DFT results

formula; symmetry; theory; bulk modulus [GPa]
InNi2Cd3O6; C2/m; r²SCAN; 163
sodium thiosulfate (Na2S2O3); P21/c; r²SCAN; 30